DFT results

KHgSn in P6$_{3}$/mmc was studied in r2SCAN+rVV10, where its magnetic moment per formula unit equals 0.58 μB.
Within PBE, PrYAl$_{4}$ in F$\bar{4}$3m (remark: another spin order may be lower) is found to have a total spin moment per formula unit of 2.57 μB.
Within r2SCAN+rVV10, Cs$_{3}$ThU$_{3}$Se$_{8}$ in R$\bar{3}$m is found to have a magnetic moment of 0.00 μB/formula unit.
Within r²SCAN, Y$_{2}$CuTe in Cmcm is found to have a net magnetic moment of 0.00 μB/formula unit.
Within PBEsol, V$_{9}$W$_{4}$ in R$\bar{3}$m (remark: other calculations of this phase find no net moment) is found to have a total spin moment of 0.54 μB per formula unit.
Li2TiTaAl4 in P4/mmm was studied in PBEsol, where its total magnetic moment equals 0.00 μB/formula unit.
Within r²SCAN, columbite-(Fe) (iron(II) niobate) (remark: the magnetic order is undecided) is found to have a total magnetic moment of 4.00 μB per formula unit.
Within r²SCAN, HfFe$_{2}$ in Fd$\bar{3}$m is found to have a net moment per formula unit of 3.52 μB.
Within PBE+U, GdMn$_{8}$Fe$_{4}$ in I4/mmm (remark: another spin order may be lower) is found to have a total spin moment of 3.08 μB/formula unit.
Fe$_{2}$Bi$_{2}$O$_{7}$ in C2/m was studied in PBEsol+SOC (remark: another spin order may be lower), where its magnetic moment equals 5.98 μB per formula unit.
Hg2Ta2O7 in Fd-3m was studied in r2SCAN+rVV10, where its total magnetic moment equals 0.00 μB per formula unit.
Within r²SCAN, LiMgTi$_{4}$Pd$_{4}$ in P4/mmm is found to have a total spin moment of 0.00 μB per formula unit.
Within AM05, rock salt iron(II) oxide (remark: other calculations of this phase find no net moment) is found to have a magnetic moment per formula unit of 4.00 μB.
NaLi$_{5}$As$_{2}$ in P4/nmm was studied in r²SCAN, where its total magnetic moment equals 0.00 μB per formula unit.
vysotskite (palladium sulfide) was studied in r²SCAN, where its total spin moment per formula unit equals 0.00 μB.
Cr$_{3}$Ir$_{4}$O$_{14}$ in P4$_{2}$/mnm was studied in r2SCAN+U, where its total spin moment equals 0.00 μB per formula unit.
CdF5InOZn in Pna2_1, #33 was studied in r2SCAN+rVV10, where its magnetic moment per formula unit equals 0.00 μB.
Within r²SCAN, NbS in P-6m2 is found to have a magnetic moment of 0.00 μB per formula unit.
TlGaAl$_{2}$S$_{5}$ in Pna2$_{1}$ was studied in r²SCAN, where its net magnetic moment equals 0.00 μB/formula unit.
Within r²SCAN, ScAu$_{2}$ in I4/mmm is found to have a total magnetic moment of 0.00 μB/formula unit.
Fe3Co4Sn2 in P-3m1 was studied in AM05+SOC (remark: another spin order may be lower), where its total magnetic moment equals 13.25 μB per formula unit.
Within r2SCAN+rVV10, Rb$_{2}$(NH$_{2}$)Cl in Pmc2$_{1}$ is found to have a magnetic moment of 0.00 μB/formula unit.
Cu$_{3}$BeP$_{2}$ in P$\bar{4}$m2 was studied in r²SCAN, where its net magnetic moment equals 0.00 μB/formula unit.
Al$_{11}$Se$_{16}$ in P$\bar{4}$m2 was studied in r²SCAN, where its total spin moment equals 0.00 μB/formula unit.
Within r2SCAN+U+rVV10, Fe(H3PO4)2(H2PO4)2 in P-1 is found to have a net magnetic moment of 4.00 μB per formula unit.
Within PBE+U, Ca$_{2}$Tl$_{3}$VO$_{6}$ in Fddd is found to have a net magnetic moment of 0.00 μB/formula unit.
Within r2SCAN+U, MnTiGeO6 in P42nm is found to have a total spin moment per formula unit of 3.00 μB.
Zn$_{3}$SeS$_{2}$ in Imm2 was studied in HSE06, where its magnetic moment per formula unit equals 0.00 μB.
Within r²SCAN, La$_{6}$AuGe$_{2}$ in Immm is found to have a magnetic moment of 0.28 μB per formula unit.
Within PBE, FeAg3InAl5 in P3m1 is found to have a net moment m per formula unit of 0.00 Bohr magnetons.
Within r2SCAN+rVV10, BaYCuO3 in Cmce is found to have a magnetic moment per formula unit of 0.00 μB.
V$_{2}$O$_{2}$IBr$_{3}$ in P1 was studied in HISS (remark: another spin order may be lower), where its magnetic moment per formula unit equals 2.0 μB.